HSE gives CoYKO3 in No. 44 (remark: another spin order may be lower) a magnetic moment of 1.00 μB per formula unit.

r²SCAN predicts that GaAu2Pt2Cs3 in No. 59 has a magnetic moment of 0.00 μB/formula unit.

r²SCAN predicts that Rb2Pu3O14Se2 in No. 2 has a total spin moment per formula unit of 6.00 μB.

r²SCAN predicts that BaNb2O6 in P4/mmm has a net magnetic moment of 0.00 μB per formula unit.